PET-OMAD-S (machine-learned potential) predicts that YLi$_5$ in P6/mmm has a unit cell volume (Z = 1) of 131.8 Å³ and a volume per atom of 21.97 Å³. PET-OMAD-S (machine-learned potential) gives Ti$_6$C$_5$ in C2/m a unit cell volume (22 atoms) of 239.1 Å³. r²SCAN+rVV10 gives AuNbSbTe$_4$ in C2/m a conventional cell volume of 813.7 Å³ and a number of formula units Z of 4. r²SCAN+rVV10 gives SrAgSb$_2$ in P4/nmm a volume of the conventional unit cell of 221.0 Å³ and a number of atoms in the cell of 8. r2SCAN gives CaCu$_2$GeS$_4$ in I-42m a volume of the unit cell of 326.6 Å³, a number of atoms in the cell of 16 and a volume per atom of 20.41 Å³. r2SCAN predicts that In$_4$Ga$_2$P$_3$As$_3$ in P3m1 has a volume of the conventional unit cell (Z = 1) of 302.4 Å³. PBE gives Ta6Ni16Ge7 in Fm-3m a unit cell volume (116 atoms) of 1492 Å³. r2SCAN gives Sc$_4$TiNi$_5$ in P4/mmm a unit cell volume of 151.5 Å³, a number of formula units Z of 1 and a volume per atom of 15.15 Å³. LDA gives AgAl$_3$ in Cmcm a unit-cell volume of 254.7 Å³, a number of formula units Z of 4 and a volume per atom of 15.92 Å³. r2SCAN gives ScPt$_2$Si$_2$ in I4/mmm a unit cell volume (10 atoms) of 161.2 Å³. SevenNet-0 (machine-learned potential) predicts that LiO$_2$Cl in Cmcm (remark: doubtful: it relaxed to a cell whose proportions differ from the given one's by over 8%) has a unit cell volume of 259.7 Å³, a number of atoms in the cell of 16 and a volume per atom of 16.23 Å³. r2SCAN predicts that CoGe$_2$ in C2/m has a volume of the conventional unit cell of 171.2 Å³ and a number of formula units Z of 4.